DFT results

| Compound | Symmetry | Theory | Result |
|---|---|---|---|
| AlVF6 | R-3 | r²SCAN+U | site moments (V) 1.55 μB |
| ZnAlCr4S8 | F-43m, cubic | DFT (r2SCAN) | site moments (Cr) 2.88 μB |
| YCo9Si2 | I41/amd, tetragonal | DFT (r2SCAN) | site moments (Y) -0.20 μB; site moments (Si) -0.08 μB |
| Sr3Co2CmO8 | Cm, monoclinic | r²SCAN+U | site moments (Cm) 6.41 μB |
| RbCuGaF6 | C2, monoclinic | r²SCAN+U | site moments (Cu) 0.81 μB |
| NaScPuBr6 | P-31c, trigonal | r²SCAN+rVV10 | site moments (Sc) 0.25 μB; site moments (Pu) 5.29 μB |
| TiMnAs2 | P-3m1, trigonal | DFT (r2SCAN) | site moments (Ti) 0.35 μB; site moments (Mn) 3.78 μB; site moments (As) -0.08 μB |
| BaCa2MnCl8 | P2/m | r²SCAN+U+rVV10 | site moments (Mn) 4.51 μB |
| C13H13CuN3O3 | P21, monoclinic | r²SCAN+rVV10 | site moments (Cu) 0.63 μB |
| Sr2GaMoO6 | P21/c, monoclinic | r²SCAN+U | site moments (Mo) 0.53 μB |
| Sc4CoBi | C2/c | DFT (r2SCAN) | site moments (Co) -0.16 μB |
| CrTi3Te6 | R-3, rhombohedral | DFT (r2SCAN) | site moments (Cr) 3.61 μB; site moments (Te) -0.10 μB |
| Rb4LiCe3S8 | R-3m, rhombohedral | r²SCAN+rVV10 | site moments (Ce) 0.39 μB |
| C10H8Cl2CuN2 | P-1, triclinic | r²SCAN+rVV10 | site moments (Cu) 0.62 μB |
| BaPtPuO6 | P-31c, trigonal | DFT (r2SCAN) | site moments (Pu) 2.15 μB; site moments (O) -0.08 μB |
| NiSbO4 | Imma, orthorhombic | r²SCAN+U | site moments (Ni) 1.00 μB |
| La2GdMg3Rh2Pt | Amm2, orthorhombic | DFT (r2SCAN) | site moments (Gd) 7.12 μB; site moments (Rh) -0.04 μB |
| GdFe(CN)6·4H2O | Cmcm, orthorhombic | r²SCAN+rVV10 | site moments (Gd) 6.89 μB; site moments (Fe) -0.86 μB |
| GaCr2O6 | P42/mnm, tetragonal | r²SCAN+U | site moments (Cr) 1.66 μB |
| FeReF6 | C2/m | r²SCAN+U | site moments (Fe) 3.48 μB; site moments (Re) -1.46 μB |
| Mn5Fe5Si2C2 | Cmcm, orthorhombic | DFT (r2SCAN) | site moments (Si) -0.11 μB; site moments (C) -0.22 μB |
| Li4Sc3PuS8 | R-3m, rhombohedral | DFT (r2SCAN) | site moments (Pu) 4.61 μB |
| Ag2CrO2 | P-3m1 | r²SCAN+U | site moments (Cr) 2.37 μB |
| FeNiRh6 | P4/mmm, tetragonal | DFT (r2SCAN) | site moments (Fe) 3.37 μB; site moments (Ni) 1.03 μB |
| CrFe2Pd8 | C2/m, monoclinic | DFT (r2SCAN) | site moments (Cr) -3.41 μB; site moments (Fe) 3.49 μB |
| SrNiAs | P63/mmc, hexagonal | DFT (r2SCAN) | site moments (Ni) 0.19 μB |
| V5Mn6Si | Cmmm, orthorhombic | DFT (r2SCAN) | site moments (Si) -0.07 μB |
| TlAgNpCl6 | P-31c, trigonal | r²SCAN+U | site moments (Np) 2.89 μB |
| V3MnRu2 | P4/mmm, tetragonal | DFT (r2SCAN) | site moments (Mn) -2.55 μB; site moments (Ru) -0.30 μB |
| RbCe2Br6 | C2/c, monoclinic | r²SCAN+U | site moments (Ce) 1.39 μB |
| Cs3PaSe3 | C2/m, monoclinic | r²SCAN+rVV10 | site moments (Pa) 0.55 μB |
| K2CePuO4 | P2/m, monoclinic | r²SCAN+U | site moments (Ce) 0.94 μB; site moments (Pu) 4.40 μB |